Computed values

HSE06 + spin-orbit coupling predicts that GaAs0.5Sb0.5/AlAs0.3125Sb0.6875 on In0.625Ga0.375As(001) has a band offset CBM(AlAs$_{0.3125}$Sb$_{0.6875}$) − CBM(GaAs$_{0.5}$Sb$_{0.5}$) of 0.457 eV, a band offset VBM(GaAs$_{0.5}$Sb$_{0.5}$) − VBM(AlAs$_{0.3125}$Sb$_{0.6875}$) of 0.264 eV, a theoretical band gap of GaAs$_{0.5}$Sb$_{0.5}$ of 0.664 eV and a theoretical band gap of AlAs$_{0.3125}$Sb$_{0.6875}$ of 1.385 eV.